Calculated properties

With PET-OMat-S (machine-learned potential), we obtain for Ag4AlAu (Cmmm) a cell volume V (12 atoms) of 207.8 Å³.
With LDA, we obtain for B20 AlPt (P213) a conventional cell volume (Z = 4) of 113.0 Å³.
With AM05, we obtain for LuTlSe2 (R-3m) a cell volume V (hexagonal axes) of 330.1 Å³, a number of atoms in the cell of 12 and a volume per atom of 27.50 Å³.
Calculations on HfIrNiZn (I-4m2) with r2SCAN yield a volume of the conventional unit cell (Z = 2) of 116.9 Å³.
Calculations on Rb2SSb2Se3 (P1) with LDA yield a volume of the conventional unit cell of 259.9 Å³ and a number of atoms in the cell of 8.
Calculations on As2La2Pt (P63/mmc) with SevenNet-l3i5 (machine-learned potential) yield a cell volume of 256.5 Å³ and a number of atoms in the cell of 10.
Calculations on AgAl8IrNi2Rh4 (Imm2) with r2SCAN yield a unit cell volume of 424.9 Å³ and a number of formula units Z of 2.
With LDA, we obtain for OPbS (P21212) a unit-cell volume (12 atoms) of 242.2 Å³.
With LDA, we obtain for HfMoO5 (Pm) a cell volume (Z = 2) of 172.5 Å³.
Calculations on CaMgAgAu (F-43m) with r2SCAN yield a unit cell volume of 336.6 Å³ and a number of atoms in the cell of 16.
With PET-OMAD-S (machine-learned potential), we obtain for Hg4Pb2STe5 (P3m1) a unit cell volume of 431.9 Å³, a number of formula units Z of 1 and a volume per atom of 36.00 Å³.
With PBE, we obtain for Ce4AuPdCu2 (Pmmm) a unit-cell volume (8 atoms) of 172.5 Å³ and a volume per atom of 21.56 Å³.